According to r2SCAN meta-GGA, the Ag$_{5}$SiO$_{4}$ (010) surface in Pnnm, No. 58 has a surface energy of 0.6 J/m2.
At the r2SCAN meta-GGA level, AlPd$_{4}$La in Cmmm, No. 65 shows an elastic constant (C44) of 26.3 GPa, an elastic constant (C55) of 67.6 GPa and an elastic constant (C66) of 34.0 GPa.
According to LAK, BaCaAsBr in R-3m has a mean electron mass of 0.69 m_e.
At the HSE06 with spin–orbit coupling level, holes in Cu$_{2}$SrGeS$_{4}$ in P3$_{2}$21, No. 154 shows a Seebeck coefficient at 300 K (doping 1e+18 per cm³) of 513 μV/K, a Seebeck coefficient at 300 K (doping 1e+19 per cm³) of 318 μV/K, a Seebeck coefficient at 300 K (doping 1e+20 per cm³) of 140 μV/K and a Seebeck coefficient at 300 K (doping 1e+21 per cm³) of 36 μV/K.
According to HSE06 with spin–orbit coupling, Mg$_{2}$CaSbAs in P3m1, No. 156 has a undoped Seebeck coefficient (900 K) of -237 μV/K.
At the r2SCAN meta-GGA level, Ca2AlF8 in C2/m shows an electrons per atom (filled shells, Al 3p) of 0.4, a band centre from the valence band top (filled shells, Al 3p) of -3.42 eV, an electrons per atom (filled shells, F 2p) of 5.7 and a band centre from the valence band top (filled shells, F 2p) of -1.79 eV.
At the r2SCAN meta-GGA level, Ge$_{3}$SiO$_{8}$ in P3$_{2}$21, No. 154 shows a strongest infrared line of 884 cm-1, a strongest infrared line's intensity of 1625 km/mol, a total infrared intensity of 7998 km/mol and a highest polar longitudinal frequency of 1090 cm-1.
At the r2SCAN meta-GGA level, PtTe in Cmcm, No. 63 shows a unscreened plasma energy of free electrons of 6.25 eV, a least unscreened plasma energy over polarisations of 2.92 eV, a lowest plasmon of 17.43 eV, a plasmonic quality −ε1/ε2 at 633 nm of 0.47 and a sunlight absorbed by an opaque piece of 38 %.
At the r²SCAN+U+rVV10 level, InMnNaCl$_{4}$ in P2$_{1}$/m, No. 11 shows an energy above hull of 86 meV/atom and a density of 2.96 g/cm³.
At the r2SCAN meta-GGA level, PtYSr$_{2}$O$_{6}$ in P2$_{1}$/c, No. 14 shows a mean phonon frequency (Sr) of 119 cm-1, a mean phonon frequency (Y) of 200 cm-1, a mean phonon frequency (Pt) of 206 cm-1 and a mean phonon frequency (O) of 388 cm-1.
According to DFT-LDA, chalcopyrite copper gallium selenide has a lowest optical phonon at the zone centre (negative if imaginary) of 68.09 cm⁻¹.
At the r2SCAN meta-GGA level, Al$_{8}$La$_{3}$Sr in R3m, No. 160 (remark: metallic, and in good metals electrons carry most of the heat) shows a bulk over shear modulus of 1.38, a longitudinal sound speed of 5.40 km/s, a transverse sound speed of 3.28 km/s, a mean sound speed of 3.62 km/s, a Debye temperature of 381 K and a minimum lattice thermal conductivity of 0.83 W/(m K).